Computed values

Within HSE06, a neutral Ga-on-Se antisite in a sheet of GaSe (36-atom cell) (remark: doubtful) is found to have an ionisation energy of 5.0 eV.
Within r²SCAN, the RuAsTe(100) surface [P2$_1$/c, #14] (Te-terminated, with Ru beneath, from the bulk band edges) is found to have a surface ionisation energy of 5.1 eV.
the Cu$_3$Ag$_3$P$_2$S$_8$(01$\bar{1}$) surface [P1, #1] (Ag-terminated, with S beneath, from the bulk band edges) was studied in r²SCAN, where its surface ionisation energy equals 5.3 eV.
Within r²SCAN, a (111) slab of bismuth indate (BiInO$_3$) [C2/c, #15] is found to have a surface ionisation energy of 5.8 eV.